Computed values

KSrBP2O8 (Cc) by DFT-r2SCAN → per-atom electron population of the occupied K(3p) states 6.0, potassium 3p band centre (filled states only, valence band top at zero) -10.75 eV, per-atom electron population of the occupied B(2p) states 1.1, boron 2p band centre (filled states only, valence band top at zero) -6.75 eV, per-atom electron population of the occupied P(3p) states 1.1, phosphorus 3p band centre (filled states only, valence band top at zero) -4.89 eV
Ag8Zn4Bi (I4/mmm) by DFT-r2SCAN → electronic density of states at the Fermi level N(EF) 0.30 per eV per atom
Cu3Al2(SeO3)6 (P21/c) by r²SCAN+U → average Bader charge of Cu 1.28 e, average Bader charge of Al 2.60 e, average Bader charge of Se 2.12 e, average Bader charge of O -1.21 e
CaPtGeH (P4/nmm) by MACE-MPA-0 (machine-learned potential) → min. optical phonon freq. at Γ (imag. as negative) 81.80 cm-1
CaAgSn2 (P4/mmm) by DFT-r2SCAN → density of states at the Fermi level with spin-orbit coupling 0.40 per eV per atom
Ba2CdAs2 (Cmc21) by r²SCAN+rVV10 shifted to the HSE06 gap → theoretical E_onset − Eg 0.22 eV, E_onset (direct absorption, α = 10/μm) 2.15 eV, direct optical absorption coefficient α at λ = 589 nm 9.0 per μm, ideal solar cell efficiency η (thickness L = 0.5 μm, direct absorption) 26.4 %
cubic indium phosphide (110) contacted by cubic rhodium silicide (110) by r²SCAN+rVV10 with HSE06 band edges (remark: this method failed a lab check: a barrier's change between two metals on one substrate) → electron Schottky barrier 0.344 eV, hole Schottky barrier 1.04 eV
La2Ir4ZnSn3 (P-4m2) by DFT-r2SCAN → Im ε_inter at ħω = 0.5 eV 42, Im ε_inter at ħω = 0.75 eV 35, Im ε_inter at ħω = 1 eV 22, Im ε_inter at ħω = 1.25 eV 26, Im ε_inter at ħω = 1.5 eV 24, Im ε_inter at ħω = 2 eV 20
V9GaGeSi (Pmm2) by DFT-r2SCAN → resistivity × MFP, worst axis 17.8 ×10⁻¹⁶ Ω m², transport spin polarisation -11 %
V2BC (Amm2), with the lattice vectors of Ti2BC by DFT-r2SCAN → min. optical phonon freq. at Γ (imag. as negative) 198.5 cm-1
GeIrS (P21/c) by DFT-r2SCAN → heat of formation -0.55 eV atom⁻¹
Y3Ag2 (I4/mmm) by DFT-r2SCAN → heat of formation -0.25 eV atom⁻¹
TaWTe4 (Cm) by r²SCAN+rVV10 → Im ε_inter at ħω = 3 eV 11, Im ε_inter at ħω = 5 eV 13
stannite Ag2ZnSnS4, at 6 GPa by DFT-HSE06 → cell length a 5.330 angstrom, unit-cell parameter c 12.00 angstrom, crystallographic density Dx 5.144 g cm⁻³, average nearest-neighbor distance 2.357 angstrom, distance from tin to the closest atom in its first coordination shell 2.374 angstrom, longest Sn bond length in the first coordination shell 2.374 angstrom [experiment: Ag2ZnSnS4 (pirquitasite, I-4) at ambient pressure: density = 4.822 g/cm³ (X-ray density, natural mineral); Ag2ZnSnS4 (pirquitasite, stannite type, I-42m) at ambient pressure: a = 5.786, c = 10.829 Å]
Ca2P2S6 (C2/m) by DFT-HSE06 → theoretical band gap 3.64 eV
silicon (110) contacted by nickel monosilicide, with In segregation by r²SCAN with HSE06 band edges (remark: this method failed its lab check) → electron Schottky barrier 0.49 eV, hole Schottky barrier 0.63 eV